Simulation summary

We ran r2SCAN meta-GGA on AgCaAs (P-62m) and found that its rms displacement of Ca along c at 298 K is 0.094 Å, its square root of the mean-square displacement (MSD) of Ca along an axis normal to c at 298 K is 0.092 Å, its rms displacement of Ag along c at 298 K is 0.125 Å, its square root of the mean-square displacement (MSD) of Ag along an axis normal to c at 298 K is 0.111 Å, its rms displacement of As along c at 298 K is 0.086 Å and its square root of the mean-square displacement (MSD) of As along an axis normal to c at 298 K is 0.086 Å.
We ran r2SCAN meta-GGA on chalcopyrite AlGaP2 and found that its rms displacement of Ga along c at 298 K is 0.083 Å, its square root of the mean-square displacement (MSD) of Ga along an axis normal to c at 298 K is 0.084 Å, its rms displacement of Al along c at 298 K is 0.083 Å, its square root of the mean-square displacement (MSD) of Al along an axis normal to c at 298 K is 0.083 Å, its rms displacement of P along c at 298 K is 0.078 Å and its square root of the mean-square displacement (MSD) of P along an axis normal to c at 298 K is 0.079 Å.
We ran r²SCAN+rVV10 on Cd2As3I (C2/c) and found that its RMS atomic displacement (I, a axis, 298 K) is 0.122 Å, its root-mean-square displacement of iodine atoms along b at 298 K is 0.109 Å and its rms displacement of I along c at 298 K is 0.180 Å.
We ran r²SCAN+rVV10 on GaBr2 (Pnna) and found that its RMS atomic displacement (Ga, a axis, 298 K) is 0.183 Å, its root-mean-square displacement of gallium atoms along b at 298 K is 0.208 Å, its rms displacement of Ga along c at 298 K is 0.208 Å, its RMS atomic displacement (Br, a axis, 298 K) is 0.174 Å, its root-mean-square displacement of bromine atoms along b at 298 K is 0.189 Å and its rms displacement of Br along c at 298 K is 0.188 Å.
We ran r2SCAN meta-GGA on CoBaOS (Cmcm) and found that its RMS atomic displacement (Ba, a axis, 298 K) is 0.089 Å, its root-mean-square displacement of barium atoms along b at 298 K is 0.095 Å, its rms displacement of Ba along c at 298 K is 0.092 Å, its RMS atomic displacement (Co, a axis, 298 K) is 0.087 Å, its root-mean-square displacement of cobalt atoms along b at 298 K is 0.083 Å and its rms displacement of Co along c at 298 K is 0.084 Å.
We ran r2SCAN meta-GGA on In3Rh (P42/mnm) and found that its rms displacement of Rh along c at 298 K is 0.081 Å, its square root of the mean-square displacement (MSD) of Rh along an axis normal to c at 298 K is 0.072 Å, its rms displacement of In along c at 298 K is 0.143 Å and its square root of the mean-square displacement (MSD) of In along an axis normal to c at 298 K is 0.127 Å.
We ran r2SCAN meta-GGA on Pt2Li5H9 (I4/mcm) and found that its rms displacement of Li along c at 298 K is 0.136 Å, its square root of the mean-square displacement (MSD) of Li along an axis normal to c at 298 K is 0.189 Å, its rms displacement of Pt along c at 298 K is 0.086 Å, its square root of the mean-square displacement (MSD) of Pt along an axis normal to c at 298 K is 0.104 Å, its rms displacement of H along c at 298 K is 0.176 Å and its square root of the mean-square displacement (MSD) of H along an axis normal to c at 298 K is 0.193 Å.
We ran r2SCAN meta-GGA on EuNaAsS4 (Ama2) and found that its RMS atomic displacement (Na, a axis, 298 K) is 0.334 Å, its root-mean-square displacement of sodium atoms along b at 298 K is 0.165 Å, its rms displacement of Na along c at 298 K is 0.122 Å, its RMS atomic displacement (Eu, a axis, 298 K) is 0.113 Å, its root-mean-square displacement of europium atoms along b at 298 K is 0.122 Å and its rms displacement of Eu along c at 298 K is 0.142 Å.